Computed values

With BLYP, we obtain for ScGe3O6H3 (R3m, No. 160) (remark: doubtful) a directionally averaged hole effective mass (harmonic mean) of 4.164 m_0.

Calculations on BeSnAs2 (P-4m2, No. 115) with r2SCAN yield an elastic shear modulus of 45 GPa and a Young's modulus E of 111 GPa.

With r2SCAN, we obtain for Sr4GaTaO8 (Cmmm) a second-order elastic constant C11 of 226 GPa, a second-order elastic constant C12 of 93.3 GPa, a second-order elastic constant C13 of 69.4 GPa, a second-order elastic constant C22 of 244 GPa, a second-order elastic constant C23 of 91.7 GPa and a second-order elastic constant C33 of 225 GPa.

Calculations on ZnMnAl4Se8 (P-4, No. 81) (T/K = 600) with r2SCAN+rVV10 yield a lattice component of thermal conductivity (κ_l) of 3.2 W/mK, a monoisotopic lattice thermal conductivity of 3.2 W/mK, a κ_L at 100 nm grain size of 2.1 W/mK, a phonon thermal diffusivity of 1.9 mm²/s, a heat capacity at constant volume (C_v) of 1.67 MJ/(m³ K) and a mode-heat-capacity-weighted average anharmonic linewidth as a percentage of frequency of 1.9.

Calculations on RuGa3 (P42/mnm, No. 136) with r2SCAN yield an electron effective mass m_n* (density of states) of 1.3 m_0, a N_C (300 K) of 3.5e+19 cm⁻³, an energy separation between the two lowest conduction bands of 0.00 eV, a m_h* of 0.34 m_0, a hole DOS effective mass of 0.92 m_0 and a valence-band effective DOS at 300 K of 2.2e+19 cm⁻³.

With HSE06, we obtain for aluminum selenide (Al2Se3) (I41md, No. 109) a calculated band gap of 3.55 eV. When Al2Se3 (α) is measured, the band gap is 3.1 eV.

With r2SCAN, we obtain for LaFeRuSi2 (I-4m2, No. 119) a volume per atom of 17.4 Å³/atom.

Calculations on LaYAgCu (F-43m, No. 216) with r2SCAN yield a lattice constant a of 7.303 Å, a density of 6.809 g/cm3, an average nearest-neighbor distance ⟨d_NN⟩ of 3.162 Å and a shortest interatomic distance d_min of 3.162 Å.

With r2SCAN+rVV10, we obtain for C2H4CuN8O2 (P-1, No. 2) an effective mass of holes in a direction inclined at 8° to [101] of 3.6 m_0 and an effective mass of holes in a direction inclined at 7° to [10−1] of 25 m_0.

With r2SCAN+rVV10 with HSE06 band edges, we obtain for the point defect Sb_Te in SiAsTe3 (R-3, No. 148) (in the growth regime where the defect forms most readily) a formation energy in the 0 charge state with the Fermi level at the valence band maximum of 1.08 eV and a formation energy in the -1 charge state with the Fermi level at the valence band maximum of 1.08 eV.

Calculations on Ca4GeS5 (I4, No. 79) with r2SCAN yield a volume per atom of 22.8 Å³/atom.

Calculations on Cs2BaZn4Ga4Sb8O32 (P2, No. 3) with r2SCAN yield a density of 6.18 g/cm3, a formation energy ΔE_cp relative to the most competing phases of 57 meV per atom and a cohesion energy of 4.36 eV per atom.

Calculations on the V_Si–Zr_Si complex in alpha-quartz silica (P3221, No. 154) with HSE06 (remark: Zr_Si–v_Si can rearrange into a lower defect) yield a magnetic moment (q = 0) of 0 μB and a magnetic moment (q = -1) of 1 μB.

Calculations on TiNiAs2 (Pnma, No. 62) with r2SCAN yield a mean imaginary dielectric constant ε₂ due to interband transitions at wavelengths of 800 to 2500 nm of 34.

Calculations on the point defect V_C in C4H7ClN2Na2O4S (Imma, No. 74) (site multiplicity 8, Wyckoff letter h, frac. coords 0 0.18 0.28) with r2SCAN+rVV10 with HSE06 band edges yield a ZPL position for electron capture by a center of charge 0 of 2.32 eV and a Franck–Condon shift for electron capture at charge 0 of 1.87 eV.

Calculations on Ag2Cu2Al7In (Fmm2, No. 42) with PET-OMat-S (machine-learned potential) yield a volume per atom of 18.1 Å³/atom.